Simulation summary

- monoclinic ClI (P21/c): vdW-DF unit-cell volume 310.6 Å³, number of atoms in the cell 8
- Cs2SnCl4 (I4/mmm): HSEsol unit-cell volume (Z = 2) 519.1 Å³
- monoclinic Ta2HfSe6 (C2/m): r2SCAN+rVV10 unit-cell volume 414.7 Å³, number of formula units Z 2
- trigonal Ag5Au4Sb3 (P3m1): vdW-DF-cx unit-cell volume 235.1 Å³, number of atoms in the cell 12, volume per atom 19.59 Å³
- triclinic Cm2Zr3O9 (P1): r²SCAN unit-cell volume (14 atoms) 182.1 Å³, volume per atom 13.01 Å³
- orthorhombic TaAlO4 (Cmc21): GGA-PBEsol unit-cell volume (Z = 4) 284.8 Å³
- TiZr2N (Immm): r²SCAN unit-cell volume (8 atoms) 135.4 Å³
- orthorhombic PdLa2Si (Amm2): r²SCAN unit-cell volume (Z = 2) 210.4 Å³, volume per atom 26.30 Å³
- tetragonal Nb2GeSi2As (P4mm): r²SCAN unit-cell volume 97.02 Å³, number of formula units Z 1, volume per atom 16.17 Å³
- orthorhombic TaCa2N3 (Cmc21): r²SCAN unit-cell volume (Z = 4) 389.0 Å³
- MoN (F-43m): GGA-PBE unit-cell volume 101.2 Å³, number of formula units Z 4, volume per atom 12.65 Å³
- orthorhombic Ni2Sc3Si (Cmcm): r²SCAN unit-cell volume (24 atoms) 408.5 Å³